Simulation summary

Ni3AgIn4 (Im-3m)
functional: AM05
conventional cell volume: 259.5 Å³
number of atoms in the cell: 16
volume per atom: 16.22 Å³

HgBeMg2S4 (No. 160)
functional: r²SCAN
unit cell volume (hexagonal axes, 48 atoms): 1024 Å³

CdMgTe2 (No. 166)
functional: GGA-PBEsol
cell volume V (hexagonal axes): 318.4 Å³
number of atoms in the cell: 12

SiP (silicon phosphide) (No. 8)
functional: r²SCAN
cell volume (16 atoms): 349.4 Å³
volume per atom: 21.84 Å³

RuNiY2O6 (No. 14)
functional: r²SCAN
unit cell volume (Z = 2): 224.6 Å³

FeTeSe (No. 31)
functional: MACE-MPA-0 (machine-learned potential)
unit-cell volume (Z = 2): 112.0 Å³
volume per atom: 18.66 Å³

Au3Rb3Sb2 (No. 166)
functional: PET-OMAD-S (machine-learned potential)
volume of the unit cell (hexagonal axes, Z = 3): 765.9 Å³

Pd2CoRuSi8 (No. 99)
functional: MACE-MPA-0 (machine-learned potential)
cell volume: 181.7 Å³
number of formula units Z: 1

Sn2S3Se (No. 46)
functional: GGA-PBE
unit-cell volume: 607.8 Å³
number of formula units Z: 4

TaW2 (Cmme)
functional: r²SCAN
unit cell volume (12 atoms): 198.1 Å³

TiGe (No. 216)
functional: rSCAN
unit-cell volume: 196.7 Å³
number of formula units Z: 4

InB4N2As3 (No. 160)
functional: PET-OMat-S (machine-learned potential)
cell volume (hexagonal axes, Z = 3): 393.3 Å³

Ni2LaP2 (No. 129)
functional: r²SCAN
cell volume V: 154.2 Å³
number of formula units Z: 2

α-tin monosulfide
functional: r2SCAN+rVV10
unit cell volume: 196.5 Å³
number of formula units Z: 4

Zn2SeS (No. 122)
functional: r2SCAN+rVV10
unit cell volume: 333.1 Å³
number of formula units Z: 4

body-centered cubic vanadium
functional: GGA-PBEsol
unit-cell volume (2 atoms): 25.88 Å³